Simulation summary

formula; space group; system; method; electron work function [eV]; experiment
SrPdCuAl(0001) surface; R3m; Cu-terminated, with Al beneath; r2SCAN; 4.5; -
AgCu2AsTe4(103) surface; I-42m; -; r²SCAN+rVV10; 5.1; -
YMg2Si2; P4/mmm; (111) surface; r2SCAN; 3.8; -
Hf3Se4(12-31) surface; P63/m; -; r2SCAN; 4.2; -
antiperovskite Ni3ZnC(111) surface; -; treated as non-magnetic; r2SCAN; 5.2; -
AgSn2Se3(11-2) surface; C2/m; -; r²SCAN+rVV10; 4.7; -
elemental thallium(10-10) surface; P63/mmc; -; r²SCAN+rVV10; 3.7; Tl (P63/mmc): work function 3.8 eV (photoelectric)
CaWB3(10-1) surface; P21/m; B-terminated, with Ca beneath; r2SCAN; 3.2; -
TiNb2B2(101) surface; P4/mbm; slab thickness = 11.5 Å; PBEsol; 3.7; -
GeSiC2(100) surface; Ama2; slab thickness = 13.2 Å; HSE06; 4.8; -
Sb16Te3; R-3m; (10-14) surface, ending in Sb over Sb, Sb, Sb and Te; r²SCAN+rVV10; 4.5; -
Ti2FeCo5(112) surface; P4/mmm; -; r2SCAN; 4.4; -
LaPt5; P6/mmm; (10-11) surface, ending in half a plane of Pt over Pt and Pt; r2SCAN; 5.0; -
CeCo3B2(0001) surface; P6/mmm; terminated by half a plane of CeB2, with 3 Co beneath; r2SCAN; 2.7; -
Co2TiIn; Fm-3m; (311) surface; r2SCAN; 4.0; -
YRhGa3Ge(111) surface; Cmcm; -; r2SCAN; 3.9; -
BaMn2Ge2(103) surface; I4/mmm; -; r2SCAN; 3.4; -
La2Rh3Ge(11-23) surface; R-3m; -; PBEsol; 3.3; -
monoclinic NiCo2Se4(20-1) surface; C2/m; Se-terminated, with Co beneath; r2SCAN; 5.2; -
TaSi(110) surface; Immm; Si-terminated, with 2 Ta beneath; r2SCAN; 4.9; -
Pd8AuZn2(001) surface; C2/m; slab thickness = 17.8 Å; r2SCAN; 4.6; -
PrCd2(10-10) surface; P6/mmm; slab thickness = 8.8 Å; PBEsol+U+SOC; 4.2; -
Nb4CuSi(100) surface; P4/mcc; terminated by half a plane of Cu, with Nb beneath; r2SCAN; 4.1; -
IrRh2CoAl4(10-10) surface; R-3m; slab thickness = 3.6 Å; HSE06; 4.2; -
BaCu5Si3(131) surface; Cmcm; -; r2SCAN; 3.8; -
SrZr2N3(01-12) surface; P-3m1; -; PBEsol; 1.9; -
tetragonal Heusler Rh2FeSn(112) surface; -; Rh2FeSn-terminated, with Rh2FeSn beneath; r2SCAN; 4.6; -
Mg16TiAl12(110) surface; I-43m; -; r2SCAN; 3.8; -
Fe8Pt(110) surface; I4/mmm; Fe2Pt-terminated, with 3 Fe beneath; r2SCAN; 5.0; -
Ag3O(0001) surface; P-31m; terminated by half a plane of O, with 3 Ag beneath; r2SCAN; 6.1; -
Mn2FeGa3(102) surface; P4/mmm; -; r2SCAN; 4.4; -
Hf4RhPd(010) surface; Cmmm; slab thickness = 10.5 Å; PBEsol; 4.2; -